Computed values

We ran r²SCAN on CaMnRhSi2 (space group I-4m2) and found that its perceptual lightness L* is 76, its a* (CIELAB colour) is -1, its b* value is 6 and its C* (CIELAB color) is 6.
We ran r²SCAN on O<sub>6</sub>PtRa<sub>2</sub>Sc (space group Fm-3m, #225) and found that its perceptual lightness L* is 44, its a* (CIELAB colour) is -2, its b* value is -5 and its C* (CIELAB color) is 6.
When RhZn<sub>13</sub> (space group C2/m, #12) is calculated with r²SCAN, the perceptual lightness L* is 86, the a* (CIELAB colour) is 0.00, the b* value is -1 and the C* (CIELAB color) is 1.
When Rh<sub>5</sub>TiY<sub>4</sub> (space group P4/mmm, #123) is calculated with r²SCAN, the perceptual lightness L* is 71, the a* (CIELAB colour) is 4, the b* value is 3 and the C* (CIELAB color) is 5.
When Al<sub>9</sub>BaCu<sub>2</sub> (space group I4<sub>1</sub>/amd, #141) is calculated with r²SCAN, the perceptual lightness L* is 89, the a* (CIELAB colour) is 1, the b* value is 2 and the C* (CIELAB color) is 3.
When In<sub>3</sub>Pt<sub>12</sub>Ti (space group P4/mmm, #123) is calculated with r²SCAN, the perceptual lightness L* is 85, the a* (CIELAB colour) is -2, the b* value is 4 and the C* (CIELAB color) is 5.
When AlRu<sub>5</sub>Si<sub>4</sub> (space group P4/mmm, #123) is calculated with r²SCAN, the perceptual lightness L* is 67, the a* (CIELAB colour) is -1, the b* value is -4 and the C* (CIELAB color) is 4.
When BaPt<sub>2</sub>SbSn (space group P2<sub>1</sub>/m, #11) is calculated with r²SCAN, the perceptual lightness L* is 77, the a* (CIELAB colour) is 2, the b* value is 19 and the C* (CIELAB color) is 19.